Calculated properties

DFT (r2SCAN) gives Sr2Au4GaSn3 in P-4m2, tetragonal a heat of formation of -0.59 eV atom⁻¹.

DFT (r2SCAN) gives TaMo15 in Pm-3m, cubic an elastic constant C11 of 485 GPa, an elastic constant C12 of 160 GPa and an elastic constant C44 of 103 GPa.

r2SCAN+rVV10 shifted to the HSE06 gap predicts that K2SrUTe4 in P2/m, monoclinic has a calculated blueshift of the absorption onset from the bandgap of 0.49 eV, a threshold energy for direct absorption of 10 per micrometer of 2.74 eV, a direct contribution to the absorption coefficient at 589 nm of 2.9 per μm and a theoretical maximum power conversion efficiency of a 0.5 μm thick solar cell from direct absorption of 15.4 %.

revM11 gives Cs2NaSbO4 in I-4, tetragonal (under 1 GPa) a calculated bandgap of 9.84 eV.

DFT (r2SCAN) gives La12Fe6Sn in Im-3, cubic an average atomic basin volume of lanthanum from Bader analysis of 29.2 Å³, an average atomic basin volume of iron from Bader analysis of 24.5 Å³ and an average atomic basin volume of tin from Bader analysis of 47.6 Å³.

DFT (r2SCAN) gives a substitutional vanadium impurity at the In site (site 2 of 2) in super-Cmcm InSb (1/12 substitution) (remark: doubtful: it includes the strain energy of another functional's geometry) a substitution energy E_sub of 0.59 eV.

MACE-MPA-0 (machine-learned potential) gives Sc2BC2 in I4/mmm, tetragonal (+1.5% equibiaxial strain in (001)) an E_strain of 6.135 meV/atom and an average in-plane stress (tensile positive) of 5.373 GPa.

r2SCAN+U predicts that Sr2Co(SeO3)3 in P-1, triclinic has a root-mean-square displacement of Sr along one axis at 0 K of 0.043 angstrom, a root-mean-square displacement of Co along one axis at 0 K of 0.044 angstrom, a root-mean-square displacement of Se along one axis at 0 K of 0.040 angstrom and a root-mean-square displacement of O along one axis at 0 K of 0.065 angstrom.

DFT (r2SCAN) predicts that Ho6Ni2Sn in Immm has a density of states at the Fermi energy of 0.80 per eV per atom.

DFT (PBEsol) predicts that ZrTa5C6 in P-3m1, trigonal has a heat of formation of -0.74 eV atom⁻¹.

PBEsol+DMFT predicts that NiCo in Pmma (at 9 GPa) has a calculated bandgap of 0.00 eV.

r2SCAN+rVV10 predicts that BS in R3m, rhombohedral has a B/G of 1.28, a longitudinal wave velocity of 6.94 km s⁻¹, a transverse acoustic velocity of 4.30 km s⁻¹, an average acoustic velocity of 4.74 km s⁻¹, a Debye characteristic temperature of 589 K and a κ_L,min of 1.5 W/(m·K).